Within r²SCAN, orthorhombic NaCuCd in Imma, no. 74 is found to have a cell volume of 233.2 Å³ and a number of formula units Z of 4. Within r²SCAN, CsSc3In3(NO2)F20 in P-1 is found to have a cell volume of 469.8 Å³ and a number of atoms in the cell of 30. CoTiO3 in R-3 was studied in LDA, where its cell volume (hexagonal axes) equals 270.6 Å³ and its number of formula units Z equals 6. orthorhombic Ge<sub>2</sub>ZrTiO<sub>8</sub> in Cmm2, no. 35 was studied in GGA-PBEsol, where its cell volume equals 251.4 Å³ and its number of atoms in the cell equals 24.